First-principles data

1. cubic RbGeI<sub>3</sub>: GGA-PBEsol volume of the conventional unit cell 200.1 Å³, number of atoms in the cell 5, volume per atom 40.02 Å³